DFT results

- scandium titanium oxide (Sc<sub>2</sub>Ti<sub>2</sub>O<sub>7</sub>) (Fd-3m): r²SCAN volumetric mass density 4.20 g/cm3, cohesion energy 6.88 eV/atom
- barium tin sulfide (BaSnS<sub>3</sub>) (Pnma), interstitial H (H<sub>i</sub>): DD-RSH-CAM (remark: further charges may be stable) donor level (+1/0) above E<sub>v</sub> 1.92 eV, donor level (+1/0) below E<sub>c</sub> 0.10 eV, acceptor level (0/-1) above E<sub>v</sub> 1.97 eV, acceptor level (0/-1) below E<sub>c</sub> 0.06 eV
- Cd<sub>2</sub>OSe (I-42d), vacant Se site (Va<sub>Se</sub>): HSE (remark: further charges may be stable) double donor level (+2/+1) above E<sub>v</sub> 0.80 eV, double donor level (+2/+1) below E<sub>c</sub> 0.03 eV, donor level (+1/0) above E<sub>v</sub> 0.84 eV, donor level (+1/0) below E<sub>c</sub> 0.00 eV
- iron beryllium gallium silicide (Fe<sub>6</sub>Be<sub>3</sub>Ga<sub>2</sub>Si<sub>5</sub>) (P4/mmm), (1 1 2) surface: GGA-PBEsol surface energy per unit area 2.0 J/m2
- zinc vanadium oxide (ZnVO<sub>3</sub>) (P-1): r²SCAN+U average Bader charge of Zn 1.38 e, average Bader charge of V 2.14 e, average Bader charge of O -1.18 e
- Ba<sub>3</sub>Ir<sub>4</sub>Sn<sub>4</sub> intermetallic (I-43m): r²SCAN ħω_p 2.5 eV, Fermi-surface rms of the electron group velocity 0.31 ×10⁶ m/s, D(E<sub>F</sub>) including both spins 0.65 per eV per atom, electron–phonon coupling constant λ 0.47, transport e-ph coupling strength (λ<sub>tr</sub>) 0.45, phonon energy at which the cumulative transport electron-phonon coupling reaches half its total 11 meV
- silver zinc gallium sulfide (AgZnGaS<sub>3</sub>) (Cc): r²SCAN volumetric mass density 4.50 g/cm3, energy relative to the most stable decomposition products 21 meV atom⁻¹, cohesion energy 3.39 eV/atom
- lithium beryllium antimonide (LiBeSb) (F-43m), (3 3 1) surface: r²SCAN+rVV10 surface energy per unit area 0.9 J/m2
- In5AlAs2Sb4 (P3m1), +1% biaxial strain in the (0001) plane: r²SCAN calculated bandgap energy 0.0 eV
- barium titanium oxide (BaTi<sub>8</sub>O<sub>16</sub>) (P-1): r²SCAN+U EFG V<sub>zz</sub> (Ba) 7.25 ×10²¹ V/m², EFG asymmetry parameter η at the Ba site 0.91, magnitude of e²qQ/h at the Ba site 41.3 MHz, frequency of the uppermost Ba NQR line 23.4 MHz
- CsHIF<sub>7</sub> (P-1): r²SCAN α<sub>e</sub> 14.4, hole–LO-phonon Fröhlich coupling α<sub>h</sub> 35.8, effective LO phonon energy ħω_LO 31 meV
- HgPuBr6 (C2/m): r²SCAN+rVV10 minimum Pu–Br interatomic distance 2.71 angstrom, minimum Hg–Br interatomic distance 2.75 angstrom